{"formula": "C13H9BrN2", "sg": "P-1", "xc": "r2SCAN+rVV10", "theoretical lowest direct bandgap [eV]": 1.73}
{"formula": "RbLi2PuI6", "sg": "R3, #146", "xc": "r2SCAN+rVV10", "splitting between the top valence band and the next same-spin band [eV]": 0.11, "energy distance to the opposite-spin VBM [eV]": 0.76}
{"formula": "Pb2CdSn3S6", "sg": "C2/m, #12", "xc": "DFT-PBEsol", "formation energy [eV per atom]": -0.50}
{"formula": "La6Ge2BiSe3", "sg": "C2/m", "xc": "r2SCAN+rVV10", "Vzz at the Ge nucleus [×10²¹ V/m²]": 1.07, "EFG asymmetry (Ge)": 0.18, "absolute value of the nuclear quadrupole coupling constant of germanium [MHz]": 5.08, "Ge NQR frequency ν_NQR (highest line) [MHz]": 0.844, "Vzz at the Bi nucleus [×10²¹ V/m²]": 5.22, "EFG asymmetry (Bi)": 0.83}
{"formula": "NaICl6", "sg": "C2/c, #15", "xc": "r2SCAN+rVV10", "absolute value of the nuclear quadrupole coupling constant of iodine [MHz]": 39.5, "I NQR frequency ν_NQR (highest line) [MHz]": 10.5}
{"formula": "Ba2Pt2Zn", "sg": "Immm, #71", "xc": "DFT (r2SCAN)", "volume-normalised absorption cross-section of a small spherical particle in water over 400–700 nm [μm²/μm³]": 19, "volume-normalised absorption cross-section of a small spherical particle in water over 700–1350 nm [μm²/μm³]": 9.0}
{"formula": "calcium pyroniobate (Ca2Nb2O7)", "sg": "Cmc2_1, #36", "xc": "DFT (r2SCAN)", "average QTAIM atomic volume of Ca [Å³]": 12.3, "average QTAIM atomic volume of Nb [Å³]": 9.1, "average QTAIM atomic volume of O [Å³]": 14.3}
{"formula": "Al2NP", "sg": "Pmma, #51", "xc": "TASK", "remark": "doubtful: the cells may differ in a second way, such as a distortion that only some of them made, so their differences needn't come from the stated change", "theoretical lowest direct band-gap energy E_dir [eV]": 1.446}
{"formula": "Cu2PdTe3", "sg": "P6_3/mmc, #194", "xc": "DFT (r2SCAN)", "r2SCAN resistivity of a square wire of width 8 nm at 300 K [micro-ohm cm]": 65.8}
{"formula": "Mg2AgAl3", "sg": "P6_3/mmc, #194", "xc": "DFT (r2SCAN)", "elastic stiffness C11 [GPa]": 122, "elastic stiffness C12 [GPa]": 58.0, "elastic stiffness C13 [GPa]": 42.6, "elastic stiffness C33 [GPa]": 146, "elastic stiffness C44 [GPa]": 27.9}
{"formula": "K2PrI5", "sg": "Pnma", "xc": "r2SCAN+rVV10", "remark": "without LO-TO splitting", "highest Γ-point phonon frequency [cm⁻¹]": 146}
{"formula": "Pb2TeO5", "sg": "C2/c, #15", "xc": "DFT (r2SCAN)", "highest phonon frequency ω_max [cm⁻¹]": 706, "ωLO,max at Γ [cm⁻¹]": 706, "phonon band centre [cm⁻¹]": 299, "Debye temperature θD from the average phonon frequency [K]": 574, "largest phonon band gap [cm⁻¹]": 36, "zero-point energy (ZPE) [meV per atom]": 55.6}
{"formula": "Fr6IBr5", "sg": "C2/m", "xc": "r2SCAN+rVV10", "formation energy relative to the convex hull [meV per atom]": 59, "density [g cm⁻³]": 5.01, "DFT+SOC formation energy [eV per atom]": -1.891}
{"formula": "W3Se4S2", "sg": "P-6m2, #187", "case": "point defect H_i, in the growth that favours it most", "xc": "r2SCAN+rVV10 with HSE06 band edges", "remark": "further charges may be stable; The perfect crystal gains by a distortion that a defect or a carrier set off in another calculation, so it is probably unstable at 0 K, and these numbers are for the undistorted form", "defect formation energy at mid-gap [eV]": 2.09}
{"formula": "MoO(PO4)", "sg": "P-1, #2", "xc": "r2SCAN+U shifted to the HSE06 gap", "refractive index (589 nm, 6° from c)": 1.97, "refractive index at 589 nm in a direction 25° from the a axis": 2.01, "refractive index at 589 nm in a direction 52° from the b axis": 2.15}
{"formula": "La2ZnTiO6", "sg": "P21/c", "case": "F on O's site, site 4e at 0.34 0.22 0.04", "xc": "r2SCAN with HSE06 band edges", "remark": "further charges may be stable", "emission FWHM at 300 K for hole capture in charge state 0 [eV]": 0.62}
{"formula": "ZrAu6Al2", "sg": "P-3m1", "xc": "DFT (r2SCAN)", "interband imaginary permittivity ε″ at 0.5 eV": 75, "interband imaginary permittivity ε″ at 0.75 eV": 48, "interband imaginary permittivity ε″ at 1 eV": 36, "interband imaginary permittivity ε″ at 1.25 eV": 29, "interband imaginary permittivity ε″ at 1.5 eV": 25, "interband imaginary permittivity ε″ at 2 eV": 14}
{"formula": "La12Ni6Ag", "sg": "Im-3, #204", "xc": "DFT (r2SCAN)", "atomic volume [Å^3/atom]": 27.5}
{"formula": "KPaCl6", "sg": "C2/m, #12", "xc": "r2SCAN+rVV10", "formation energy relative to the convex hull [meV per atom]": 0.0, "cohesive energy of the solid [eV per atom]": 4.20, "density [g cm⁻³]": 3.24, "DFT+SOC formation energy [eV per atom]": -2.250}
{"formula": "LaPdGe3", "sg": "I4mm, #107", "xc": "DFT (r2SCAN)", "interband imaginary permittivity ε″ at 3 eV": 18, "interband imaginary permittivity ε″ at 5 eV": 6.6}
{"formula": "K3(SeO4)F", "sg": "I4/mcm, #140", "xc": "DFT (r2SCAN)", "remark": "without LO-TO splitting", "highest Γ-point phonon frequency [cm⁻¹]": 887}
{"formula": "Co5CuAg6", "sg": "Cmmm, #65", "xc": "hybrid DFT (HSE06)", "formation energy [eV per atom]": 0.13}
{"formula": "MgInCrO4", "sg": "P4_122, #91", "case": "at 300 K", "xc": "r2SCAN+U", "wavenumber below which vibrational modes carry 50% of the heat current [cm⁻¹]": 58, "wavenumber below which vibrational modes carry 90% of the heat current [cm⁻¹]": 105}
{"formula": "Ce3B2N4", "sg": "Immm", "case": "(011) surface, ending in half a plane of Ce over N", "xc": "DFT (r2SCAN)", "half the trace of the surface stress tensor (tensile positive) [N/m]": 0.2}
{"formula": "SrAuPdSi2", "sg": "I-4m2", "xc": "DFT (r2SCAN)", "density [g cm⁻³]": 7.774, "average distance from each atom to its closest neighbor [Å]": 2.648, "lattice constant a [Å]": 4.373, "lattice parameter c [Å]": 9.991, "average nearest-neighbor distance at the 4-coordinate Pd site [Å]": 2.537}
{"formula": "SrZrAs2O8", "sg": "C2/m", "xc": "r2SCAN+D3(BJ)-ATM", "formation energy [eV per atom]": -2.40}
{"formula": "CaCo4N4", "sg": "I4/m, #87", "case": "double counting: fixed, bands: r2scan, kelvin: 600", "xc": "r2SCAN+DMFT at 600 K with a fixed double counting", "DMFT magnetic-ion character of the band-edge states (lesser of the two edge values, 0 if there is no gap or a broad band defines it) [%]": 0.00}
{"formula": "GaGeSb", "sg": "P-3m1, #164", "xc": "hybrid DFT (HSE06)", "remark": "without LO-TO splitting", "highest Γ-point phonon frequency [cm⁻¹]": 256}
{"formula": "SrLaGa3O7", "sg": "Cmm2, #35", "xc": "DFT (r2SCAN)", "formation energy relative to the convex hull [meV per atom]": 0.0, "cohesive energy of the solid [eV per atom]": 5.53, "density [g cm⁻³]": 5.26, "measured": "SrLaGa3O7 (P-421m): density 5.25 g/cm³ (single crystal, 298 K, approximate, pink Er-doped crystal, specific gravity)"}
{"formula": "Y2Hf3N6", "sg": "C2/m, #12", "xc": "DFT (r2SCAN)", "theoretical band gap [eV]": 0.92}
{"formula": "Cu12Ga3Al", "sg": "P4/mmm", "xc": "DFT (r2SCAN)", "density of electronic states at εF [per eV per atom]": 0.27}
{"formula": "amorphous La20Al20O60", "case": "point defect Si_O, mean over sites", "xc": "hybrid DFT (HSE06)", "remark": "this method failed its lab check; a learned potential made the glass", "(+1/+2) thermodynamic transition level above the valence band edge [eV]": 4.20, "(+1/+2) thermodynamic transition level below the conduction band edge [eV]": 1.07, "(0/+1) thermodynamic transition level above the valence band edge [eV]": 3.67, "(0/+1) thermodynamic transition level below the conduction band edge [eV]": 1.59, "(−1/0) thermodynamic transition level above the valence band edge [eV]": 4.46, "(−1/0) thermodynamic transition level below the conduction band edge [eV]": 0.81}